Computed values

compound, symmetry, theory, result
Mn2Si2Tb, I4/mmm, DFT-r2SCAN, mean linear thermal expansion (1000 K) 12.7 ppm/K
ordered Ge0.75Si0.25, P-4m2, DFT-r2SCAN, mean linear thermal expansion (1000 K) 6.3 ppm/K; mean linear thermal expansion (1300 K) 6.4 ppm/K
C3Ta2Ti, Immm, DFT-r2SCAN, mean linear thermal expansion (100 K) 2.8 ppm/K; mean linear thermal expansion (200 K) 4.6 ppm/K; mean linear thermal expansion (300 K) 5.8 ppm/K; mean linear thermal expansion (400 K) 6.4 ppm/K; mean linear thermal expansion (500 K) 6.8 ppm/K; mean linear thermal expansion (700 K) 7.2 ppm/K
Ru3Ta, P-6m2, DFT-r2SCAN, mean linear thermal expansion (1000 K) 6.8 ppm/K; mean linear thermal expansion (1300 K) 6.9 ppm/K
WC-type niobium nitride, -, DFT-r2SCAN, mean linear thermal expansion (1000 K) 5.9 ppm/K; mean linear thermal expansion (1300 K) 6.0 ppm/K